Computed values

We ran r²SCAN on ZrFeC (P-62m) and found that its cell volume V (Z = 3) is 104.0 Å³.
When InPd4Au (Cmmm) is calculated with OFR2, the cell volume V is 189.2 Å³ and the number of atoms in the cell is 12.
When K3Nb3O12B2 (P31m) is calculated with r²SCAN, the cell volume V is 265.2 Å³ and the number of atoms in the cell is 20.
We ran r²SCAN on SnHf5C3S (R3m) and found that its cell volume V (hexagonal axes, 30 atoms) is 461.7 Å³ and its volume per atom is 15.39 Å³.